Calculated properties

W2Se3S [R3m]; r²SCAN+rVV10; formation energy: -0.68 eV/atom
In$_3$AlPN$_3$ [No. 156]; GGA-PBEsol; formation energy: -0.17 eV/atom
ZrTiVMn$_3$ [No. 186]; DFT-LDA; formation energy: -0.19 eV/atom
Mg$_2$As [No. 139]; r²SCAN; formation energy: -0.54 eV/atom
LaNiSi2 [R-3m]; r²SCAN; formation energy: -0.80 eV/atom
Y4Cu3Au [Pmm2]; r²SCAN; formation energy: -0.41 eV/atom
IrAsO$_4$ [No. 14]; r²SCAN+rVV10; formation energy: -1.08 eV/atom
Pd$_6$BiSb$_2$ [No. 189]; r²SCAN; formation energy: -0.32 eV/atom
Na$_2$S$_3$ [No. 15]; r²SCAN; formation energy: -0.82 eV/atom; vs measured: Na2S3 (phase not stated): formation enthalpy = -103.4 kcal/mol (298 K)
Ta$_2$As$_2$P [No. 8]; GGA-PBEsol; formation energy: -0.47 eV/atom
alpha-MnF$_4$; r²SCAN+U; formation energy: -2.43 eV/atom; vs measured: MnF4 (phase not stated): formation enthalpy = -1108 kJ/mol (298 K)
IrCuAl4 [P4/mcc]; PET-MAD-S 1.6 (machine-learned potential); formation energy: -0.39 eV/atom
PtCu$_2$Al [No. 216]; GGA-PBEsol; formation energy: -0.46 eV/atom
Zn$_3$Hg$_5$Se$_4$Te$_4$ [No. 8]; GGA-PBEsol; formation energy: -0.27 eV/atom
SrYCoO$_4$ [No. 5]; r²SCAN+U; formation energy: -2.72 eV/atom
Mn4Pd3Cu [P4/mmm]; r²SCAN (remark: not the ground state); formation energy: -0.37 eV/atom